Computed values

Co3PdFe3 (R3); PBEsol (remark: another spin order may be lower); net moment per formula unit: 13.25 μB
tetragonal CsGe8K3Sn (I4mm, no. 107); r2SCANh; total spin moment: 0.00 μB per formula unit
Rh3Ni (Pm-3m); r2SCAN; net moment per formula unit: 2.86 μB
tetragonal AuFePd2 (P4/mmm, no. 123); PBEsol+SOC; net moment per formula unit: 3.60 μB
orthorhombic Mo2Si3Ti3 (Amm2, no. 38); r2SCAN (remark: the magnetic order is undecided); magnetic moment per formula unit: 0.38 μB
rhombohedral C2MgRe (R-3m, no. 166); r2SCAN; magnetic moment: 0.00 μB/formula unit
monoclinic As16S17 (P2, no. 3); r2SCAN+rVV10; total spin moment: 0.00 μB/formula unit
orthorhombic La5Pt6 (Cmmm, no. 65); r2SCAN; total magnetic moment: 0.00 μB/formula unit
triclinic Cu3NbO8Ta (P1, no. 1); r2SCAN; magnetic moment: 0.00 μB/formula unit
CrPt6Pb (P4/mmm); optB88-vdW (remark: another spin order may be lower); magnetic moment: 2.93 μB/formula unit
Sr4CaSi2 (C2/m); r2SCAN (remark: the magnetic order is undecided); net magnetic moment: 0.1 μB per formula unit
KCd3Cl7·4H2O (P21/m); r2SCAN+rVV10; magnetic moment per formula unit: 0.00 μB
orthorhombic B4LiN3O2 (Fmm2, no. 42); r2SCAN+rVV10; net magnetic moment: 0.00 μB/formula unit
rhombohedral CoLi2 (R-3m, no. 166); r2SCAN; magnetic moment per formula unit: 0.00 μB
CsRbP2S6 (Imm2); HSE06; net moment: 0.00 μB per formula unit
orthorhombic S9Ta4 (Pmma, no. 51); r2SCAN+rVV10; net magnetic moment: 0.00 μB/formula unit
Ba2FeTaO6 (P4/mmm); PBE (remark: not the ground state); net magnetic moment: 4.30 μB/formula unit
triclinic Al7IrO48W12 (P1, no. 1); r2SCAN (remark: the magnetic order is undecided); total magnetic moment per formula unit: 2.00 μB
tetragonal Ru10SrTa19 (P4/mmm, no. 123); r2SCAN (remark: the magnetic order is undecided); total spin moment per formula unit: 0.46 μB
tetragonal CaGa2GeN4 (I-42m, no. 121); r2SCAN; magnetic moment: 0.00 μB per formula unit
tetragonal GaIr2U2 (P4/mbm, no. 127); PBEsol+SOC (remark: another spin order may be lower); magnetic moment: 0.55 μB per formula unit
orthorhombic AsKLi2 (Pmmn, no. 59); r2SCAN; net moment: 0.00 μB/formula unit
tetragonal AlInSe4Zn (I-4, no. 82); HSE06; magnetic moment per formula unit: 0.00 μB
CsNbWO6 (Cc); HSE06; total magnetic moment: 0.00 μB/formula unit